Task: estimate the r2SCAN result for CoFe5V6 (No. 71).
Answer: logarithmic volume derivative of the magnetic moment 2.81 and bulk modulus 132 GPa

Q: What does r2SCAN give for AlVHf2 (No. 123)?
A: The net spin moment is 0.46 μ_B/atom.

Task: estimate the r2SCAN shifted to the HSE06 gap result for K2H5F7 (No. 14).
Answer: lowest photon energy with direct absorption coefficient α_dir ≥ 1 μm⁻¹ 9.98 eV, theoretical onset energy in excess of the band gap Eg 0.36 eV, lowest photon energy with direct absorption coefficient α_dir ≥ 10 μm⁻¹ 10.61 eV, α at 589 nm (direct transitions only) 0.00 per μm and ideal PCE at 0.5 μm absorber thickness (direct transitions only) 0.0 %

Q: What does r2SCAN give for Au3Pt2La2 (No. 12)?
A: The E_f is -0.89 eV per atom.